First-principles data

Compound; Space group; Method; Result
Y₂Ir₃Zn; #166; PBEsol; unit-cell volume (hexagonal axes, 18 atoms) 312.6 Å³
Ga₅NPAs₃; #8; HSE06; "volume of the conventional unit cell 392.4 Å³; number of formula units Z 2"